DFT results

rhombohedral Sc5Zr4TiCo5Ni5As10 in R3m / Meep, on r2SCAN with the gap of HSE06 / wire-grid extinction ratio at 365 nm 56.0 dB / wire-grid transmittance at 365 nm 59 %
cubic Hf3ZrC4 in Pm-3m / Meep, on r2SCAN / wire-grid extinction ratio at 365 nm 22.2 dB / wire-grid transmittance at 365 nm 66 %